Computed values

Crystal; Space group; System; Method; Result
Ca2MgAu2In3; Cm; -; DFT (r2SCAN); computed band gap with spin-orbit coupling 0.00 eV
Pd9GaSn2; I4mm; -; DFT (r2SCAN); computed band gap with spin-orbit coupling 0.00 eV
NbWRh6; P-6m2; -; DFT (r2SCAN); computed band gap with spin-orbit coupling 0.00 eV
V5W4Fe; P4/mmm; -; DFT (r2SCAN); computed band gap with spin-orbit coupling 0.00 eV
Ge0.867Zn0.133Te; R3m; random alloy; hybrid DFT (HSE06); "computed band gap with spin-orbit coupling 0.89 eV; computed least direct gap 1.23 eV"
Ba3Au2Zn2As4; P-3m1; -; r2SCAN+rVV10; computed band gap with spin-orbit coupling 0.00 eV
Zr4AuGeC2; P-6m2; -; DFT (r2SCAN); computed band gap with spin-orbit coupling 0.00 eV
Ag2BiSbTe4; P2/m; -; r2SCAN+rVV10; computed band gap with spin-orbit coupling 0.00 eV
Ti3TaC2As2; P3m1; -; DFT (r2SCAN); computed band gap with spin-orbit coupling 0.00 eV
HfZn5; P-62m; -; DFT (r2SCAN); computed band gap with spin-orbit coupling 0.00 eV
La2Th; I4/mmm; -; DFT (r2SCAN); computed band gap with spin-orbit coupling 0.00 eV
AuIn6Sn2; P-62m; -; DFT (r2SCAN); computed band gap with spin-orbit coupling 0.00 eV
Sc8RhAu2; C2/m; -; DFT (r2SCAN); computed band gap with spin-orbit coupling 0.00 eV
ScZr2TaC4; P2/m; -; hybrid DFT (HSE06); computed band gap with spin-orbit coupling 0.00 eV
CuIn0.633Sc0.367O2; R-3m; configurationally random alloy; hybrid DFT (HSE06); "computed band gap with spin-orbit coupling 2.38 eV; least direct gap at the points calculated 4.25 eV; computed gap bowing 0.81 eV"
(Ga0.104Al0.896)2O3; R-3c; configurationally random alloy; hybrid DFT (HSE06); "computed band gap with spin-orbit coupling 7.46 eV; computed least direct gap 7.47 eV; computed gap bowing 3.88 eV"